In4BAs5 (Imm2) by SevenNet-l3i5 (machine-learned potential) → elastic Debye temperature 217.7 K
BaMn6O12 (C2/m) by r²SCAN+U → field gradient Vzz (Ba) 15.8 ×10²¹ V/m², field gradient's asymmetry (Ba) 0.08, quadrupole coupling size (Ba) 90.4 MHz, highest NQR line (Ba) 45.2 MHz
cesium barium copper hydride Cs$_{2}$BaCu$_{2}$H$_{6}$ (#12) by DFT (r2SCAN) → electron mass (at 9° from c) 0.50 m_e, electron mass (along b) 0.72 m_e, electron mass (at 9° from the normal to the bc plane) 6.4 m_e
Sc3Co2Ge4 (C2/m) by DFT (r2SCAN) → plasma frequency 2.20 eV, rms Fermi velocity 2.42 ×10⁵ m/s, resistivity times mean free path 27.5 ×10⁻¹⁶ Ω m², lowest plasma frequency 1.77 eV, highest plasma frequency 2.43 eV, resistivity times mean free path along best axis 22.6 ×10⁻¹⁶ Ω m²
calcium lanthanum chromium oxide CaLaCr$_{2}$O$_{6}$ (#31) by r²SCAN+DMFT at 600 K with no U on the anions, paramagnetic, from the conductivity under 0.5 eV (remark: as a metal, which may be false) → plasma energy of the conductivity under 0.5 eV by DMFT 1.58 eV
Pu2C3-type dithorium tricarbide by DFT (r2SCAN) → reflectance (450 nm) 55 %, reflectance (550 nm) 48 %, reflectance (633 nm) 44 %, reflectance (650 nm) 45 %
silicon diphosphate (#176), Nb$_\text{Si}$ by DD-RSH-CAM → transition level above valence band (+1/0) 5.24 eV, transition level below conduction band (+1/0) 5.93 eV, transition level above valence band (0/-1) 7.31 eV, transition level below conduction band (0/-1) 3.86 eV
Pb3ZnSeTe3 (P3m1) by PET-OMat-S (machine-learned potential) → volume 40 Å³ per atom
KSrNbVO$_{6}$ (#70), double counting: following, bands: pbesol, kelvin: 600 by PBEsol+DMFT at 600 K, paramagnetic → paramagnet's gap by DMFT 0.0 eV, mass enhancement by DMFT 1.80, electronic heat capacity coefficient γ by DMFT, per formula unit 11.3 mJ/(mol K²), paramagnet's largest lasting local moment along one axis by DMFT 0.60 μB, largest instantaneous local moment along one axis by DMFT 1.58 μB
Ge$_{2}$SiO$_{6}$ (#15), neutral V$_\text{O}$, site 8f at 0.25 0.05 0.71, O-rich by DFT (r2SCAN) → unrelaxed formation energy 4.37 eV, change of net moment 0.0 μB
platinum tin silicide Pt$_{2}$SnSi$_{2}$ (#194) by PBEsol+SOC → highest phonon energy 46 meV
palladium(II) selenite (#12), conduction-band electrons by r²SCAN+SOC (remark: The undoped crystal's own electrons and holes change the coefficient by 10 μV/K or more up to 10¹⁸ per cm³ at 600 K and up to 10¹⁹ at 900 K, and the second set's often at heavier doping and lower temperature too. Those values hang on the gap, and on giving electrons and holes the same relaxation time. r2SCAN usually makes a gap too narrow. HSE06 gives these bands a gap of 2.18 eV) → Seebeck coefficient at 300 K (doping 1e+18 per cm³) -566 μV/K, Seebeck coefficient at 300 K (doping 1e+19 per cm³) -369 μV/K, Seebeck coefficient at 300 K (doping 1e+20 per cm³) -180 μV/K, Seebeck coefficient at 300 K (doping 1e+21 per cm³) -41 μV/K
Sc-Ag-Zn compound Sc$_{3}$Ag$_{2}$Zn$_{9}$ (#71) by DFT (r2SCAN) → resistivity times mean free path along worst axis 22.3 ×10⁻¹⁶ Ω m²
sodium osmium oxide Na$_{2}$OsO$_{4}$ (#189), (21-30) surface plane, top layer O, then Na (out of NaOs), O, O (out of NaO$_{2}$), NaOs and O, from the bulk band edges by hybrid DFT (HSE06) → surface electron affinity 4.2 eV
Y2ScRu (Pnma) by DFT (r2SCAN) → computed band gap 0.0 eV
ordered PdIn$_{0.75}$Ga$_{0.25}$ (#123) by DFT (r2SCAN) → plasma frequency 7.13 eV, rms Fermi velocity 9.89 ×10⁵ m/s, resistivity times mean free path 9.89 ×10⁻¹⁶ Ω m², lowest plasma frequency 6.48 eV, highest plasma frequency 7.43 eV, resistivity times mean free path along best axis 9.09 ×10⁻¹⁶ Ω m²
PtPdIn (C2/m), +1.8% shear strain between [010] and [001] by HISS → density of states within about 0.2 eV of the Fermi level 0.224 states/eV per atom, energy relative to the unstrained cell 1.173 meV/atom, shear stress 1.263 GPa
CaLaCuSSe$_{2}$ (#63) by DFT (r2SCAN) → lattice constant a 4.055 Å, lattice constant b 12.94 Å, lattice constant c 10.97 Å
SrRhTeO$_{6}$(0001) (#163), top layer a half layer of Sr, then 3 O, from the bulk band edges by DFT (r2SCAN) → surface ionization energy 3.5 eV
Mg5Si2O8F2 (P21/c), electrons by r²SCAN+SOC → highest power factor over relaxation time (300 K) 2.8 ×10¹⁰ W/(m K² s), highest power factor over relaxation time (600 K) 7.7 ×10¹⁰ W/(m K² s), highest power factor over relaxation time (900 K) 14 ×10¹⁰ W/(m K² s)
Co$_{2}$ZrGe$_{4}$O$_{12}$ (#125) by r²SCAN+U → volume 12 Å³ per atom
AlTe (P63/mmc), at 300 K by r²SCAN+rVV10 → median speed (heat carriers along the worst direction) 0.80 km/s, median lifetime (heat carriers along the worst direction) 65 ps
Ca-Cu-Sn compound CaCuSn$_{3}$ (#65), (001) surface plane, top layer CaSn, then CuSn$_{2}$ by DFT (r2SCAN) → work function 3.1 eV
Cr(110) in contact with Y$_{2}$SiO$_{5}$(001) (X2 oxyorthosilicate structure) by r²SCAN+rVV10 (remark: this method failed a lab check: a work of adhesion's change between two substrates) → work of separation 1.39 J/m², work of adhesion (at most twice the metal's surface energy) 1.39 J/m², contact angle 124 degrees
calcium ruthenium iridium germanide Ca$_{2}$RuIrGe$_{2}$ (#72) by DFT (r2SCAN) → computed band gap 0.0 eV
monopotassium oxalate (#14) by r²SCAN+rVV10 → energy above hull 82 meV/atom, cohesive energy 5.18 eV/atom, density 2.21 g/cm³
lead bismuth hafnium oxide PbBi$_{2}$HfO$_{6}$ (#146) by DFT (PBEsol) (remark: without LO-TO splitting) → highest zone-center phonon frequency 599 cm⁻¹
Mg-Ti-Ir compound MgTi$_{5}$Ir$_{6}$ (#71) by DFT (r2SCAN) → colour CIELAB (L*) 79, colour CIELAB (a*) 0.00, colour CIELAB (b*) -1, colour CIELAB (C*) 1
zinc beryllium sulfide ZnBe$_{2}$S$_{3}$ (#43), H$_\text{i}$ by r²SCAN with HSE06 band edges → emission width at 300 K (electron capture at charge 0) 0.62 eV
V-Fe-Rh compound V$_{3}$FeRh$_{4}$ (#26) by DFT (r2SCAN) → states at the Fermi level per eV per atom of its element (V 3d) 0.74, states at the Fermi level per eV per atom of its element (Fe 3d) 0.22, states at the Fermi level per eV per atom of its element (Rh 4d) 0.25
Ru-Pt compound RuPt$_{2}$ (#71), 99Ru Mössbauer resonance by DFT (r2SCAN) → isomer shift against Ru metal (Ru) -0.36 mm/s, quadrupole coupling (Ru) 0.03 mm/s
thallium dysprosium bismuth selenide Tl$_{3}$DyBi$_{2}$Se$_{6}$ (#12) by r²SCAN+rVV10 shifted to the HSE06 gap (remark: 4f levels left out) → computed onset above band gap 0.67 eV, onset of direct absorption at 10 per μm 2.22 eV, direct absorption at 589 nm 7.6 per μm, efficiency of an ideal solar cell 0.5 μm thick by direct absorption 14.7 %